Simulation summary

Ta2NbMoB4 [Amm2] was studied in r²SCAN, where its interband ε2 at 0.5 eV equals 51, its interband ε2 at 0.75 eV equals 37, its interband ε2 at 1 eV equals 31, its interband ε2 at 1.25 eV equals 29, its interband ε2 at 1.5 eV equals 28 and its interband ε2 at 2 eV equals 22.
Ru5Rh4 [I4/mmm] was studied in r²SCAN, where its interband ε2 at 3 eV equals 20 and its interband ε2 at 5 eV equals 4.1.
La3Pt8Bi [R3m] was studied in r²SCAN, where its interband ε2 at 0.5 eV equals 79, its interband ε2 at 0.75 eV equals 58, its interband ε2 at 1 eV equals 29, its interband ε2 at 1.25 eV equals 23, its interband ε2 at 1.5 eV equals 24 and its interband ε2 at 2 eV equals 24.
Within r²SCAN, MgAg4Sb [C2/m] is found to have an interband ε2 at 3 eV of 8.7 and an interband ε2 at 5 eV of 4.2.
Within r²SCAN, La2Ag3In [Fmmm] is found to have an interband ε2 at 0.5 eV of 78, an interband ε2 at 0.75 eV of 43, an interband ε2 at 1 eV of 34, an interband ε2 at 1.25 eV of 27, an interband ε2 at 1.5 eV of 21 and an interband ε2 at 2 eV of 14.
Within r²SCAN, BaAg3Zn2 [Cmcm] is found to have an interband ε2 at 0.5 eV of 73, an interband ε2 at 0.75 eV of 56, an interband ε2 at 1 eV of 44, an interband ε2 at 1.25 eV of 35, an interband ε2 at 1.5 eV of 30 and an interband ε2 at 2 eV of 13.
Within r²SCAN, Hf6MoIr5 [Cmmm] is found to have an interband ε2 at 0.5 eV of 51, an interband ε2 at 0.75 eV of 25, an interband ε2 at 1 eV of 20, an interband ε2 at 1.25 eV of 18, an interband ε2 at 1.5 eV of 16 and an interband ε2 at 2 eV of 19.
Sr3Pd2Zn9 [Immm] was studied in r²SCAN, where its interband ε2 at 3 eV equals 7.4 and its interband ε2 at 5 eV equals 4.2.
Mg4Ir2SnGe [P-6m2] was studied in r²SCAN, where its interband ε2 at 0.5 eV equals 6.0, its interband ε2 at 0.75 eV equals 13, its interband ε2 at 1 eV equals 14, its interband ε2 at 1.25 eV equals 17, its interband ε2 at 1.5 eV equals 12 and its interband ε2 at 2 eV equals 14.
CaCuSn4 [Cmcm] was studied in r²SCAN, where its interband ε2 at 0.5 eV equals 74, its interband ε2 at 0.75 eV equals 50, its interband ε2 at 1 eV equals 39, its interband ε2 at 1.25 eV equals 34, its interband ε2 at 1.5 eV equals 33 and its interband ε2 at 2 eV equals 27.
Within r²SCAN, BaAu3Sn [I4mm] is found to have an interband ε2 at 0.5 eV of 31, an interband ε2 at 0.75 eV of 50, an interband ε2 at 1 eV of 39, an interband ε2 at 1.25 eV of 31, an interband ε2 at 1.5 eV of 30 and an interband ε2 at 2 eV of 15.
Within r²SCAN, ZrNb2Mo2 [Cmcm] is found to have an interband ε2 at 0.5 eV of 103, an interband ε2 at 0.75 eV of 48, an interband ε2 at 1 eV of 36, an interband ε2 at 1.25 eV of 26, an interband ε2 at 1.5 eV of 24 and an interband ε2 at 2 eV of 26.
Sc2Ru3Al [P63/mmc] was studied in r²SCAN, where its interband ε2 at 0.5 eV equals 93, its interband ε2 at 0.75 eV equals 55, its interband ε2 at 1 eV equals 49, its interband ε2 at 1.25 eV equals 45, its interband ε2 at 1.5 eV equals 34 and its interband ε2 at 2 eV equals 24.
Within r²SCAN, HfNiPdIn [F-43m] is found to have an interband ε2 at 3 eV of 11 and an interband ε2 at 5 eV of 11.
Within r²SCAN, LaPdCuGa [R3m] is found to have an interband ε2 at 3 eV of 9.6 and an interband ε2 at 5 eV of 7.0.
CaPd3Ga2 [P6/mmm] was studied in r²SCAN, where its interband ε2 at 0.5 eV equals 40, its interband ε2 at 0.75 eV equals 35, its interband ε2 at 1 eV equals 34, its interband ε2 at 1.25 eV equals 39, its interband ε2 at 1.5 eV equals 20 and its interband ε2 at 2 eV equals 14.
IrPdPt2 [P4/mmm] was studied in r²SCAN, where its interband ε2 at 0.5 eV equals 195, its interband ε2 at 0.75 eV equals 108, its interband ε2 at 1 eV equals 73, its interband ε2 at 1.25 eV equals 47, its interband ε2 at 1.5 eV equals 35 and its interband ε2 at 2 eV equals 25.
LaAuAsF [P4/nmm] was studied in r²SCAN, where its interband ε2 at 0.5 eV equals 5.0, its interband ε2 at 0.75 eV equals 3.8, its interband ε2 at 1 eV equals 3.0, its interband ε2 at 1.25 eV equals 2.5, its interband ε2 at 1.5 eV equals 2.1 and its interband ε2 at 2 eV equals 12.
Within r²SCAN, HfPdAu [C2/m] is found to have an interband ε2 at 0.5 eV of 12, an interband ε2 at 0.75 eV of 5.4, an interband ε2 at 1 eV of 8.0, an interband ε2 at 1.25 eV of 12, an interband ε2 at 1.5 eV of 12 and an interband ε2 at 2 eV of 8.4.
Within r²SCAN, RbNaN4 [I41/amd] is found to have an interband ε2 at 0.5 eV of 19, an interband ε2 at 0.75 eV of 12, an interband ε2 at 1 eV of 4.6, an interband ε2 at 1.25 eV of 1.7, an interband ε2 at 1.5 eV of 0.26 and an interband ε2 at 2 eV of 0.05.
ScHfPt4Al2 [P-6m2] was studied in r²SCAN, where its interband ε2 at 0.5 eV equals 51, its interband ε2 at 0.75 eV equals 34, its interband ε2 at 1 eV equals 19, its interband ε2 at 1.25 eV equals 13, its interband ε2 at 1.5 eV equals 12 and its interband ε2 at 2 eV equals 13.
Within r²SCAN, LaMgCuGa2 [I-4m2] is found to have an interband ε2 at 0.5 eV of 36, an interband ε2 at 0.75 eV of 34, an interband ε2 at 1 eV of 22, an interband ε2 at 1.25 eV of 16, an interband ε2 at 1.5 eV of 19 and an interband ε2 at 2 eV of 16.
Within r²SCAN, ScPtCuAl [F-43m] is found to have an interband ε2 at 0.5 eV of 60, an interband ε2 at 0.75 eV of 14, an interband ε2 at 1 eV of 4.4, an interband ε2 at 1.25 eV of 40, an interband ε2 at 1.5 eV of 31 and an interband ε2 at 2 eV of 9.3.
Within r²SCAN, Sr3Pd7Ga2 [R-3m] is found to have an interband ε2 at 3 eV of 9.5 and an interband ε2 at 5 eV of 5.0.
Within r²SCAN, Ba2AgIn3Ga4 [P-4m2] is found to have an interband ε2 at 0.5 eV of 61, an interband ε2 at 0.75 eV of 35, an interband ε2 at 1 eV of 24, an interband ε2 at 1.25 eV of 19, an interband ε2 at 1.5 eV of 24 and an interband ε2 at 2 eV of 25.
Within r²SCAN, Ir6InB5 [C2/m] is found to have an interband ε2 at 0.5 eV of 60, an interband ε2 at 0.75 eV of 32, an interband ε2 at 1 eV of 28, an interband ε2 at 1.25 eV of 26, an interband ε2 at 1.5 eV of 25 and an interband ε2 at 2 eV of 21.
MgRhGa2 [Cmcm] was studied in r²SCAN, where its interband ε2 at 0.5 eV equals 33, its interband ε2 at 0.75 eV equals 33, its interband ε2 at 1 eV equals 25, its interband ε2 at 1.25 eV equals 24, its interband ε2 at 1.5 eV equals 20 and its interband ε2 at 2 eV equals 16.
Within r²SCAN, Sr3Cu4Zn4 [Immm] is found to have an interband ε2 at 3 eV of 4.9 and an interband ε2 at 5 eV of 2.8.
Within r2SCAN+rVV10, ScZr4Te8 [R-3m] is found to have an interband ε2 at 3 eV of 5.7 and an interband ε2 at 5 eV of 8.3.
Ba3Mg7Pt4 [C2/m] was studied in r²SCAN, where its interband ε2 at 3 eV equals 7.3 and its interband ε2 at 5 eV equals 3.5.
Sc2Zr3TaN6 [C2/m] was studied in r²SCAN, where its interband ε2 at 3 eV equals 0.85 and its interband ε2 at 5 eV equals 5.6.
Within r²SCAN, Fe6CoGe [R-3m] is found to have an interband ε2 at 3 eV of 13 and an interband ε2 at 5 eV of 6.4.